crystal & symmetry & case & method & result \\
\hline
K2NaSbSe4 & I-42m, no. 121 & - & DFT-HSE06 & calculated least direct gap 2.28 eV; calculated band gap with spin-orbit coupling 2.22 eV; calculated least direct gap with spin-orbit coupling 2.22 eV \\
YCuS2 & Pnma & Y vacancy, in the growth that favours it most & r2SCAN with HSE06 band edges & formation energy with Fermi level at valence band top (charge -3) 5.21 eV \\